Computed values

[r2SCAN+rVV10] trigonal NbMoMn3P5 (P3m1, no. 156): largest atomic moment = 2.89 μB, magnetisation = 0.18 T, size of the spin polarisation at Fermi level = 2 %, lead of parallel spins over the best other order = -16 meV per magnetic atom
[PBEsol] MgSc2HfO6 (R-3): mean electron mass = 2.50 m_e
[r2SCAN] hexagonal Zr4InO2Se (P-6m2, no. 187): density of states within about 0.2 eV of the Fermi level = 0.618 states/eV per atom
[r2SCAN] hexagonal LaCu2In3 (P6/mmm, no. 191): elastic constant (C11) = 123 GPa, elastic constant (C12) = 53.1 GPa, elastic constant (C13) = 51.9 GPa, elastic constant (C33) = 140 GPa, elastic constant (C44) = 47.0 GPa
[r2SCAN] YScCS (P63mc): field gradient Vzz (Y) = 0.00 ×10²¹ V/m², field gradient Vzz (Sc) = 0.156 ×10²¹ V/m², field gradient's asymmetry (Sc) = 0.00, quadrupole coupling size (Sc) = 0.832 MHz, highest NQR line (Sc) = 0.178 MHz, field gradient Vzz (C) = 0.33 ×10²¹ V/m²
[PBEsol] orthorhombic NbNiPd (Pmmn, no. 59), 2/2 superlattice: energy of formation = -0.33 eV/atom
[r2SCAN with spin–orbit coupling] orthorhombic Cs2NaCrAs2 (Ibam, no. 72): magnetic anisotropy constant = 0.016 MJ/m³, magnetic anisotropy energy = 0.018 meV per magnetic atom, spin magnetisation = 0.19 T
[HSE06] Ga4SiC4 (P63mc), +1.5% biaxial strain in the (0001) plane: computed smallest direct gap = 2.715 eV
[HSE06] monoclinic Sr3LaCo4O12 (Pm, no. 6): computed band gap = 2.14 eV
[r2SCAN] IrPS (P21/c): computed band gap = 1.58 eV
[r2SCAN] Ti2Si2CrC5 (P3m1): density = 3.753 g/cm³, mean distance to the nearest neighbour = 1.937 Å, lattice constant a = 3.190 Å, lattice constant c = 13.25 Å, mean distance from the Cr site to its 4 nearest neighbours = 1.963 Å
[r2SCAN] rhombohedral LaGaO3 (R-3c), at 10 GPa: lowest optical phonon at the zone centre (negative if imaginary) = 37.36 cm⁻¹, mean lattice thermal conductivity at 300 K = 4.470 W/(m K), lattice thermal conductivity across the c axis at 300 K = 3.999 W/(m K), lattice thermal conductivity along the c axis at 300 K = 5.411 W/(m K), mean lattice thermal conductivity at 300 K with a single isotope of each element = 4.484 W/(m K)
[r2SCAN] monoclinic CaGa4(100) surface (C2/m, no. 12), Ga termination above CaGa2: outer atoms move out from slab middle (Ga) = -0.08 Å
[r2SCAN+rVV10] La3PTe2 (Immm): wavelength (dip in reflectance) = 730 nm, reflectance (dip in reflectance) = 10 %
[PBEsol+DMFT at 600 K with a fixed double counting, paramagnetic] tetragonal Cr5CoGa3 (P4/nmm, no. 129): paramagnet's gap by DMFT = 0.0 eV, mass enhancement by DMFT = 1.83, electronic heat capacity coefficient γ by DMFT, per formula unit = 49.3 mJ/(mol K²), instantaneous local moment by DMFT = 2.37 μB, lasting local moment by DMFT = 1.03 μB
[r2SCAN] LiLaZr2N4 (Cmcm): electron mass (along a) = 0.26 m_e, electron mass (along b) = 0.57 m_e, electron mass (along c) = 0.66 m_e
[HSE06] tetragonal MgNb2Ru3 (P4/mmm, no. 123): lowest optical phonon at the zone centre (negative if imaginary) = 100.2 cm⁻¹
[MACE-MPA-0+D3(BJ) (machine-learned potential)] Ba4Ge2SeS7 (P1): volume = 27.6 Å³/atom
[PET-OMat-S (machine-learned potential)] tetragonal HfTiZr4Sn4 (P4/m, no. 83): shear modulus (Hill average) = 59.45 GPa, Young's modulus (Hill average) = 150.3 GPa, elastic constant C11 = 179.1 GPa, elastic constant C12 = 77.13 GPa, elastic constant C13 = 73.39 GPa, elastic constant C33 = 152.2 GPa
[r2SCAN] Ti3Ta3N (Fd-3m): electrons per atom (filled shells, Ti 3d) = 2.7, band centre from the Fermi level (filled shells, Ti 3d) = -1.58 eV, electrons per atom (filled shells, Ta 5d) = 4.2, band centre from the Fermi level (filled shells, Ta 5d) = -1.82 eV, electrons per atom (filled shells, N 2p) = 4.2, band centre from the Fermi level (filled shells, N 2p) = -4.32 eV
[r2SCAN] YMoSi (Pnma): volume = 19.1 Å³/atom
[r2SCAN] orthorhombic Rh5Pt6Zn (Immm, no. 71): electrons per atom (filled shells, Rh 4d) = 8.2, band centre from the Fermi level (filled shells, Rh 4d) = -2.73 eV, electrons per atom (filled shells, Pt 5d) = 8.9, band centre from the Fermi level (filled shells, Pt 5d) = -3.74 eV, electrons per atom (filled shells, Zn 3d) = 10, band centre from the Fermi level (filled shells, Zn 3d) = -7.23 eV
[r2SCAN] triclinic Li2MgFeSi5O13(010) surface (P-1, no. 2), on: cation: adsorption energy of H2O on a metal or metalloid ion = -1.14 eV, adsorption energy of NH3 on a metal or metalloid ion = -0.99 eV, adsorption energy of H2O on a metal or metalloid ion less that of NH3 = -0.14 eV
[LAK] Heusler Co2FeGe (Fm-3m, no. 225): volume = 12.2 Å³/atom
[r2SCAN+rVV10] orthorhombic Cs2Na2ZrTe4 (C222, no. 21): energy above hull = 32 meV/atom, cohesive energy = 3.39 eV/atom, density = 3.95 g/cm³, formation energy with spin-orbit coupling = -1.178 eV/atom
[r2SCAN+rVV10] triclinic C17H15BrO3 (P-1, no. 2): electron density of states mass = 14 m_e, effective density of conduction states at 300 K = 1.3e+21 per cm³, distance to the next conduction band = 0.00 eV, hole mass = 9.8 m_e, hole density of states mass = 8.2 m_e, effective density of valence states at 300 K = 5.9e+20 per cm³
[r2SCAN+U] monoclinic Ti15IrO32 (C2, no. 5): energy of formation = -3.12 eV/atom
[r2SCAN] BaCuScSe3 (Cmcm): isochoric specific heat at 298 K = 0.298 J/(g K)
[r2SCAN] orthorhombic V3RuRh4 (Amm2, no. 38): plasma frequency = 3.46 eV, rms Fermi velocity = 2.83 ×10⁵ m/s, resistivity times mean free path = 13.1 ×10⁻¹⁶ Ω m², lowest plasma frequency = 3.05 eV, highest plasma frequency = 3.90 eV, resistivity times mean free path along best axis = 10.5 ×10⁻¹⁶ Ω m²
[r2SCAN+rVV10 shifted to the HSE06 gap] rhombohedral KAg2AsCl6 (R3, no. 146): onset of direct absorption at 1 per μm = 3.99 eV, computed onset above band gap = 0.03 eV, onset of direct absorption at 10 per μm = 4.28 eV, direct absorption at 589 nm = 0.00 per μm, efficiency of an ideal solar cell 0.5 μm thick by direct absorption = 0.0 %
[r2SCAN] rhombohedral Ba2Pd6ZnIn (R-3, no. 148): elastic constant (C11) = 124 GPa, elastic constant (C12) = 57.6 GPa, elastic constant (C13) = 58.9 GPa, elastic constant (C33) = 107 GPa, elastic constant (C44) = 7.8 GPa, elastic constant (C14) = -1.6 GPa
[r2SCAN] trigonal Rb3CaMg2F9 (P-3m1, no. 164): mean Bader charge (Rb) = 0.89 e, mean Bader charge (Ca) = 1.66 e, mean Bader charge (Mg) = 1.80 e, mean Bader charge (F) = -0.88 e